First-principles data

Task: estimate the r2SCAN meta-GGA result for BaLa₂In₂O₇ (P4₂/mnm).
Answer: isochoric heat capacity CV at T = 50 K 59 J/(mol K), isochoric heat capacity CV at T = 100 K 137 J/(mol K), isochoric heat capacity CV at T = 200 K 220 J/(mol K), isochoric heat capacity CV at T = 298 K 254 J/(mol K), isochoric heat capacity CV at T = 600 K 287 J/(mol K) and isochoric heat capacity CV at T = 1000 K 294 J/(mol K)

Q: What does PBEsol+DMFT give for LiNi₂ (Imma)?
A: The γ is 32.13 mJ/(mol K²).

Task: estimate the r2SCAN meta-GGA result for CaZnGa₂Al (I4̄m2).
Answer: E_above_hull 0.0 meV/atom, atomization energy per atom 3.00 eV/atom, DOS(EF) 0.18 per eV per atom, Sommerfeld constant without mass enhancement 2.15 mJ/(mol K²) and ρ_calc 4.73 g cm⁻³

Task: estimate the r2SCAN meta-GGA result for Sr₂Ir₃CuGa₄ (P4̄m2).
Answer: E_above_hull 50 meV/atom, atomization energy per atom 4.57 eV/atom, DOS(EF) 0.44 per eV per atom, Sommerfeld constant without mass enhancement 10.4 mJ/(mol K²), ρ_calc 9.58 g cm⁻³ and ΔEf with SOC -0.528 eV/atom